We ran r2SCAN on the 189Os Mössbauer effect in monoclinic NaPr₂OsO₆ (P2₁/c, no. 14) and found that its isomer shift against a source of ¹⁸⁹Ir (Os) is -0.18 mm/s.
When the 189Os Mössbauer spectrum of PbNpOsO6 (P-31c) is calculated with r2SCAN, the isomer shift against a source of ¹⁸⁹Ir (Os) is 0.07 mm/s.
We ran r2SCAN on the 189Os Mössbauer effect in trigonal CrPaOsO₆ (P3̄1c, no. 163) and found that its isomer shift against a source of ¹⁸⁹Ir (Os) is 1.13 mm/s.